HISS gives hexagonal Y$_3$IrAl$_3$SnGe (No. 174) (-0.75% uniaxial strain along [11-20]) a computed electronic band gap of 0.00 eV. hybrid DFT (HSE06) predicts that monoclinic Sn$_4$Hg$_2$S$_3$Te$_3$ (No. 6) (at 3 GPa) has a computed electronic band gap of 0.78 eV.